Calculated properties

Formula & Symmetry & Theory & Remark & Result \\
\hline
SnSiO4 & Pc & DFT (r2SCAN) & - & unit cell volume 210.5 Å³; number of formula units Z 2 \\
bcc niobium & - & DFT (PBE) & - & cell volume V 36.62 Å³; number of atoms in the cell 2; volume per atom 18.31 Å³ \\
rhombohedral CaLaAsTe & R3m, rhombohedral & DFT (PBEsol) & - & unit cell volume (hexagonal axes) 359.0 Å³; number of formula units Z 3; volume per atom 29.91 Å³ \\
cubic Sn2Ta2O7 (tin tantalum oxide) & Fd-3m, cubic & PBE+D3 & - & cell volume V (Z = 8) 1212 Å³ \\
monoclinic PtAg3Sn4 intermetallic & P2/m, monoclinic & PET-OMAD-S (machine-learned potential) & - & volume of the unit cell (Z = 1) 174.6 Å³ \\
double perovskite Ba2NiMoO6 & - & r2SCAN+U & - & unit-cell volume (Z = 4) 525.2 Å³ \\
monoclinic Tl2HfCl4Br2 & C2/m, monoclinic & DFT (PBEsol) & - & unit cell volume (Z = 2) 516.7 Å³ \\
Al8Cr3O15 & P2/m & r2SCAN+U & - & volume of the unit cell (Z = 2) 513.2 Å³; volume per atom 9.870 Å³ \\
cubic Ca2Rh intermetallic & Fm-3m, cubic & mBEEF & - & cell volume V (12 atoms) 340.4 Å³ \\
trigonal Sc2AlN3 (scandium aluminum nitride) & P-3m1, trigonal & DFT (PBEsol) & - & volume of the conventional unit cell 61.23 Å³; number of formula units Z 1; volume per atom 10.20 Å³ \\
orthorhombic AuAg3Sn4 intermetallic & Pmma, orthorhombic & DFT (r2SCAN) & - & volume of the unit cell 369.9 Å³; number of atoms in the cell 16 \\
cubic IrAsTe & P213, cubic & r2SCAN+rVV10 & - & cell volume V 236.4 Å³; number of atoms in the cell 12 \\
orthorhombic Cu2GeSe3 & Imm2 & DFT (PBEsol) & - & unit cell volume (12 atoms) 255.6 Å³ \\
AgSbS2 & Pnma & r2SCAN+D3(BJ) & - & conventional cell volume (Z = 4) 370.8 Å³ \\
rhombohedral Ru4Co3 intermetallic & R-3m, rhombohedral & PET-OMat-S (machine-learned potential) & - & cell volume (hexagonal axes) 265.8 Å³; number of atoms in the cell 21 \\
trigonal MgCd2S2Se & P3m1, trigonal & MS2 & - & unit cell volume 153.0 Å³; number of formula units Z 1; volume per atom 25.51 Å³ \\
monoclinic SnSi2GeO8 & C2, monoclinic & DFT (PBEsol) & - & unit cell volume 368.3 Å³; number of formula units Z 2; volume per atom 15.35 Å³ \\
hexagonal HgZnTe2 (mercury zinc telluride) & P63mc, hexagonal & DFT (PBEsol) & - & cell volume 249.5 Å³; number of formula units Z 2 \\
LiFe6SnGe3 & R3m & SevenNet-l3i5 (machine-learned potential) & - & unit cell volume (hexagonal axes) 453.1 Å³; number of formula units Z 3 \\
Na2PbCl6 & P21/c & r2SCAN+rVV10 & - & cell volume (18 atoms) 447.7 Å³ \\
tetragonal MgAc2O4 (magnesium actinium oxide) & I4/mmm, tetragonal & r2SCAN+D4 & - & unit cell volume 204.1 Å³; number of formula units Z 2 \\
triclinic C20H34N4O4S2 & P-1, triclinic & r2SCAN+rVV10 & - & conventional cell volume 558.1 Å³; number of formula units Z 1; volume per atom 8.720 Å³ \\
K6NaCrAs4 & Pmn21 & DFT (PBE) & - & unit cell volume (24 atoms) 768.0 Å³; volume per atom 32.00 Å³ \\
rhombohedral Sb3Se8 & R-3, rhombohedral & DFT (PBE) & doubtful: it relaxed to a cell whose proportions differ from the given one's by over 8% & volume of the conventional unit cell (hexagonal axes) 959.5 Å³; number of formula units Z 3 \\
Mn7SiO12 & I41/acd & vdW-DF2 & - & volume of the conventional unit cell (Z = 8) 1779 Å³ \\
hexagonal Mg3Ni2AuIn3 intermetallic & P-62m, hexagonal & DFT (r2SCAN) & - & volume of the conventional unit cell (9 atoms) 158.9 Å³; volume per atom 17.66 Å³ \\
trigonal Nb3TiC2Ge2 & P3m1, trigonal & DFT (r2SCAN) & - & cell volume V 112.8 Å³; number of formula units Z 1 \\
CaCuZnGe2 & I-4m2 & DFT (PBEsol) & - & conventional cell volume (10 atoms) 176.2 Å³; volume per atom 17.62 Å³ \\
tetragonal HfNbMo6 intermetallic & P4/mmm, tetragonal & DFT (PBEsol) & - & unit cell volume (8 atoms) 128.2 Å³ \\
MoSe2 & Pa-3 & DFT (PBEsol) & - & cell volume 237.0 Å³; number of formula units Z 4 \\
cubic Y3TiO (yttrium titanium oxide) & Pm-3m, cubic & SevenNet-l3i5 (machine-learned potential) & - & unit cell volume 105.0 Å³; number of formula units Z 1 \\
tetragonal Sc3InN4 (scandium indium nitride) & I4/mmm, tetragonal & PET-OMAD-S (machine-learned potential) & - & unit cell volume 184.1 Å³; number of formula units Z 2; volume per atom 11.51 Å³ \\